- delafossite FeCuO2 (space group R-3m), start: r²SCAN: G0W0 from r²SCAN energy separation between spin-up and spin-down conduction band edges from one-shot GW on r2SCAN 0.00 eV, quasiparticle spin splitting of the VB edge in r²SCAN-based G_0W_0 0.00 eV
- La2Re2O7 (space group Cmc21): HSE06 atomic volume 13.4 A^3/atom